First-principles data

Q: What does HSE06 give for PbSr₃Se₄ (I4/mmm)?
A: The theoretical direct gap Eg^dir is 2.14 eV and the theoretical band gap including spin-orbit coupling is 1.43 eV.

Task: estimate the HSE06 result for C₆H₁₃N₃O₁₁P₂Zn₂ (P-1).
Answer: theoretical direct gap Eg^dir 6.09 eV and theoretical band gap including spin-orbit coupling 6.08 eV

Task: estimate the r2SCAN+U result for VMg₂SrF₈ (Cmmm).
Answer: theoretical direct gap Eg^dir 2.79 eV

Q: What does HSE06 give for TiMnRbSe₃ (P2₁/m)?
A: The theoretical direct gap Eg^dir is 1.64 eV.

Q: What does r2SCAN+U give for Sn₂CeNaCl₈ (P-1)?
A: The theoretical direct gap Eg^dir is 2.13 eV and the theoretical band gap including spin-orbit coupling is 2.06 eV.

Q: What does HSE06 give for Mg₃Li₂Si₂ (R3m)?
A: The theoretical direct gap Eg^dir is 1.15 eV and the theoretical band gap including spin-orbit coupling is 0.37 eV.

Task: estimate the HSE06 result for trirutile WCr₂O₆.
Answer: theoretical direct gap Eg^dir 3.08 eV

Task: estimate the PBEsol result for CdP₄ (P2₁/c).
Answer: theoretical direct gap Eg^dir 0.34 eV
Experimentally, it has a band gap of 1.15 eV (monoclinic, polycrystal, thermal gap from electrical measurements, resistivity and Hall constant).

Q: What does r2SCAN+rVV10 give for AlInS₃ (Cmc2₁)?
A: The theoretical direct gap Eg^dir is 2.54 eV.

Q: What does HSE06 give for K₃MoO₇P (C2/m)?
A: The theoretical direct gap Eg^dir is 4.90 eV and the theoretical band gap including spin-orbit coupling is 4.89 eV.

Q: What does HSE06 give for VGaSe₃ (Pnma)?
A: The theoretical direct gap Eg^dir is 1.00 eV.

Q: What does HSE06 give for C₁₅H₁₀CsNO₄ (P2₁)?
A: The theoretical direct gap Eg^dir is 2.86 eV and the theoretical band gap including spin-orbit coupling is 2.86 eV.

Task: estimate the r2SCAN result for TiAlRbO₄ (Pna2₁).
Answer: theoretical direct gap Eg^dir 5.16 eV

Q: What does r2SCAN+U+rVV10 give for CoSb2S2O4F12 (P-1)?
A: The theoretical direct gap Eg^dir is 3.42 eV and the theoretical band gap including spin-orbit coupling is 3.40 eV.

Task: estimate the HSE06 result for Mn₅Ba₆O₁₆ (Cmce).
Answer: theoretical direct gap Eg^dir 3.72 eV and theoretical band gap including spin-orbit coupling 3.71 eV

Task: estimate the r2SCAN+rVV10 result for CeLaBr₆ (Amm2).
Answer: theoretical direct gap Eg^dir 1.06 eV

Q: What does HSE06 give for RaK₆Br₈ (Fm-3m)?
A: The theoretical direct gap Eg^dir is 5.63 eV, the theoretical band gap including spin-orbit coupling is 5.44 eV and the theoretical spin-orbit-corrected direct band-gap energy is 5.44 eV.

Q: What does HSE06 give for PdCoO₃ (R-3)?
A: The theoretical direct gap Eg^dir is 2.28 eV.

Task: estimate the r2SCAN+rVV10 result for Hg₃Cs₂S₄ (Ibam).
Answer: theoretical direct gap Eg^dir 2.26 eV and theoretical band gap including spin-orbit coupling 2.25 eV
Experiment gives it a band gap of 2.81 eV (direct).

Task: estimate the HSE06 result for Mg2C (Fm-3m).
Answer: theoretical direct gap Eg^dir 2.31 eV and theoretical band gap including spin-orbit coupling 1.40 eV

Q: What does HSE06 give for TaAlZn₂N₄ (Pna2₁)?
A: The theoretical direct gap Eg^dir is 4.11 eV, the theoretical density is 6.80 g/cm^3 and the E_compound − E_competing phases is 7 meV atom⁻¹.

Task: estimate the r2SCAN result for ordered Ba₀.₅Sr₁.₅Ge (Pmc2₁).
Answer: theoretical direct gap Eg^dir 0.37 eV

Task: estimate the HSE06 result for PuIBr (C2/m).
Answer: theoretical direct gap Eg^dir 0.14 eV

Task: estimate the HSE06 result for Ru₃Ba₆O₁₄ (P3).
Answer: theoretical direct gap Eg^dir 0.43 eV